{"formula": "CsRbLi2BrCl3", "sg": "Cm", "xc": "PET-OMat-S (machine-learned potential)", "unit cell volume [Å³]": 490.2, "number of formula units Z": 2}
{"formula": "C14 Mg2Sr", "sg": "P6_3/mmc, No. 194", "xc": "PET-MAD-S 1.6 (machine-learned potential)", "unit-cell volume (Z = 4) [Å³]": 386.3, "volume per atom [Å³]": 32.19}
{"formula": "Ta2W7", "sg": "P-3m1", "xc": "MACE-MPA-0 (machine-learned potential)", "unit-cell volume (9 atoms) [Å³]": 148.2}
{"formula": "HfYSi", "sg": "I4/mmm, No. 139", "xc": "DFT-r2SCAN", "unit cell volume (12 atoms) [Å³]": 268.6}
{"formula": "Sb2S2Se", "sg": "R3m, No. 160", "xc": "PET-OMAD-S+D3(BJ) (machine-learned potential)", "cell volume (hexagonal axes) [Å³]": 347.0, "number of formula units Z": 3, "volume per atom [Å³]": 23.13}
{"formula": "Cd3Pd2", "sg": "P-3m1, No. 164", "xc": "DFT-PBEsol", "unit cell volume [Å³]": 95.70, "number of atoms in the cell": 5, "volume per atom [Å³]": 19.14}
{"formula": "Fe8ZnCu3O16", "sg": "P1, No. 1", "xc": "r2SCAN+U", "conventional cell volume [Å³]": 297.9, "number of formula units Z": 1}
{"formula": "Al4InN2As3", "sg": "I-4m2, No. 119", "xc": "DFT-r2SCAN", "cell volume (20 atoms) [Å³]": 353.7, "volume per atom [Å³]": 17.69}
{"formula": "SnHf2B2", "sg": "P-6m2, No. 187", "xc": "DFT-r2SCAN", "cell volume V (Z = 1) [Å³]": 72.85}
{"formula": "ordered Ga0.5Al0.5Te", "sg": "P-6m2, No. 187", "xc": "DFT-r2SCAN", "volume of the conventional unit cell (8 atoms) [Å³]": 258.4, "volume per atom [Å³]": 32.30}
{"formula": "VFe2Zn3", "sg": "P4/mmm", "xc": "DFT-HSE06", "unit cell volume (Z = 1) [Å³]": 81.25}
{"formula": "GaAl3N4", "sg": "Pm", "xc": "DFT-PBE", "unit cell volume [Å³]": 87.53, "number of atoms in the cell": 8}
{"formula": "Pb2Co", "sg": "I4/mcm, No. 140", "xc": "DFT-HSE06", "cell volume V (12 atoms) [Å³]": 243.9}
{"formula": "TaBiPb2O6", "sg": "I4/m, No. 87", "xc": "SevenNet-l3i5 (machine-learned potential)", "unit-cell volume (20 atoms) [Å³]": 307.9}
{"formula": "CuPt3Ti4", "sg": "Pmmm, No. 47", "xc": "EAM (force field)", "unit cell volume [Å³]": 125.1, "number of formula units Z": 1}
{"formula": "YRb3As2S8", "sg": "P2_1, No. 4", "xc": "r2SCAN+rVV10", "conventional cell volume [Å³]": 767.5, "number of formula units Z": 2, "volume per atom [Å³]": 27.41}
{"formula": "FrLi2AgS2", "sg": "C2/m", "xc": "DFT-PBEsol", "volume of the unit cell [Å³]": 377.8, "number of atoms in the cell": 12}
{"formula": "CdIn2GeAs4", "sg": "I-4", "xc": "DFT-r2SCAN", "conventional cell volume [Å³]": 430.4, "number of formula units Z": 2, "volume per atom [Å³]": 26.90}
{"formula": "Al6CoSr", "sg": "P4/mmm, No. 123", "xc": "PET-OMat-S (machine-learned potential)", "unit cell volume (Z = 1) [Å³]": 153.4}
{"formula": "TiYSi", "sg": "P4/nmm, No. 129", "xc": "vdW-DF-cx", "volume of the unit cell (Z = 2) [Å³]": 120.4}
{"formula": "MgCd3Hg2Te6", "sg": "P3m1", "xc": "HISS+SOC", "unit-cell volume (Z = 1) [Å³]": 413.0}
{"formula": "Cr4RbO8", "sg": "I4/m, No. 87", "xc": "r2SCAN+U", "unit-cell volume (Z = 2) [Å³]": 285.7}
{"formula": "B20 MnGe", "xc": "SevenNet-l3i5 (machine-learned potential)", "unit cell volume [Å³]": 107.7, "number of formula units Z": 4, "volume per atom [Å³]": 13.46}
{"formula": "PbCs2F4", "sg": "Pbcn, No. 60", "xc": "DFT-r2SCAN", "unit cell volume [Å³]": 691.0, "number of atoms in the cell": 28}